Calculated properties

[r²SCAN] Ba3Bi2N7 in I4/mmm, #139, at the lattice parameters of Ba3Bi2O7: DOS within ~0.4 eV of EF = 1.047 states/eV per atom
[r²SCAN] NaCaCdInBr6 in R3: calculated minimum direct band gap = 3.112 eV
[r²SCAN+SOC] Ba4As2S in I-42d, #122, mobile electrons: (PF/τ)_max (300 K) = 6.9 ×10¹⁰ W/(m K² s), (PF/τ)_max (600 K) = 17 ×10¹⁰ W/(m K² s), (PF/τ)_max (900 K) = 26 ×10¹⁰ W/(m K² s)
[r²SCAN+U] MgV2O4 in P-1, #2: absolute value of eQV_zz/h at the vanadium nucleus = 8.56 MHz, max. NQR freq. (V) = 1.71 MHz
[HSE06] ordered Hf0.5Zr0.5O2 in P-4m2, #115: formation energy per atom = -3.58 eV atom⁻¹
[v2-sregTM] Hf3B4 in Immm, #71, at 5 GPa: calculated band-gap energy = 0.00 eV
[r²SCAN+rVV10] a-Zr17.5Bi9.8Ti7.7O65 (remark: a learned potential made the glass): dielectric constant (electronic part) = 5.05, zero-frequency dielectric constant = 26.2
[r²SCAN] KLaTe2 in R-3m: net magnetic moment μ = 0.00 Bohr magnetons per atom
[r²SCAN] Mg3PdPt2In3 in P-62m: magnesium electric field gradient (Vzz) = -0.78 ×10²¹ V/m², EFG asymmetry parameter η at the Mg site = 0.70, absolute value of eQV_zz/h at the magnesium nucleus = 3.77 MHz, max. NQR freq. (Mg) = 1.05 MHz, palladium electric field gradient (Vzz) = 5.34 ×10²¹ V/m², EFG asymmetry parameter η at the Pd site = 0.00
[r²SCAN] Pt4InB in C2/c, #15: reflectivity for light of wavelength 450 nm = 45 %, reflectivity for light of wavelength 550 nm = 50 %, reflectivity for light of wavelength 633 nm = 55 %, reflectivity for light of wavelength 650 nm = 56 %
[r²SCAN+rVV10] GaTeF in Pnnm, at 300 K: lattice thermal conductivity along the a axis = 1.6 W/mK, κL,b = 0.99 W/mK, κ_lat (c axis) = 3.1 W/mK
[r²SCAN+SOC] CaCu2As2(11-20) surface in P-3m1, #164, 6.0 Å slab: work function = 4.20 eV
[PET-OMat-S (machine-learned potential)] Sr3TiFe2O9 in P4/mmm, #123: G_VRH = 91.40 GPa, Hill Young's modulus EH = 224.4 GPa, C11 = 258.0 GPa, C12 = 80.09 GPa, C13 = 78.69 GPa, C33 = 245.6 GPa
[r²SCAN shifted to the HSE06 gap] Ce3CrN6 in Cmc21, #36: n∞ = 3.09, electronic part of the relative permittivity (εel) = 9.56, index of refraction at 589 nm = 3.65, Δn (long-wavelength limit) = 0.128, birefringence at 589 nm = 0.172, lowest photon energy with direct absorption coefficient α_dir ≥ 1 μm⁻¹ = 2.42 eV
[r²SCAN] SrBi3CuS6 in Pmc21, at 300 K: third-order force as a percentage of the second-order force for classical thermal displacements = 21, 4ph percentage of the scattering rate of heat-carrying modes = 16, 100 × κC/(κP + κC) = 35
[r²SCAN+rVV10] amorphous silicon-carbon-oxygen (64 at.% Si, 26 at.% C and 10 at.% O, 2.358 g/cc) (remark: a learned potential made the glass; this method failed its lab check; its conductivities tend to be low): thermal conductivity at 100 K from Allen-Feldman theory = 0.385 W/mK, thermal conductivity at 150 K from Allen-Feldman theory = 0.548 W/mK, thermal conductivity at 200 K from Allen-Feldman theory = 0.649 W/mK, thermal conductivity at 250 K from Allen-Feldman theory = 0.712 W/mK, thermal conductivity at 400 K from Allen-Feldman theory = 0.802 W/mK, thermal conductivity at 500 K from Allen-Feldman theory = 0.827 W/mK
[AM05] In7Sn2 in P-31m: calculated band-gap energy = 0.00 eV
[r²SCAN] NiCuZnGa in F-43m: average Bader charge of Ni = -0.34 e, average Bader charge of Cu = -0.13 e, average Bader charge of Zn = 0.25 e, average Bader charge of Ga = 0.22 e
[HSE06+SOC] InAs0.5P0.5/Al0.0625Ga0.9375Sb on Al0.0625Ga0.9375Sb(001): conduction band offset (second layer relative to the first layer) = 0.670 eV, valence band offset (first layer relative to the second layer) = -0.636 eV, calculated energy gap of the first layer = 0.603 eV, calculated energy gap of the second layer = 0.637 eV
[r²SCAN+SOC] BaBi2Ta2O9 in I4/mmm, electrons: (PF/τ)_max (300 K) = 6.1 ×10¹⁰ W/(m K² s), (PF/τ)_max (600 K) = 15 ×10¹⁰ W/(m K² s), (PF/τ)_max (900 K) = 25 ×10¹⁰ W/(m K² s)
[r²SCAN+U] BiMnGeO5 in C2/c, (100) surface, ending in O over O and BiMnGeO: surface energy = 0.75 J/m^2
[LDA] Mg3Te2S in Cm, #8 (remark: doubtful: it includes the strain energy of another functional's geometry): formation energy per atom = -0.94 eV atom⁻¹
[r²SCAN] HoCo3Cu2 in P6/mmm, #191: mean atomic volume = 13.9 Å3/atom
[HSE06] c-BN, point defect O_N (remark: further charges may be stable): ZPL position for hole capture by a center of charge 0 = 5.49 eV, lattice reorganization energy λ (h⁺ capture, initial q = 0) = 0.97 eV, average phonon energy for hole capture in charge state 0 = 90 meV, lower bound on the Huang–Rhys factor S for hole capture in charge state 0 = 10.7, classical barrier for nonradiative hole capture in charge state 0 = 5.27 eV, PL peak position for radiative hole capture by the 0 charge state = 4.52 eV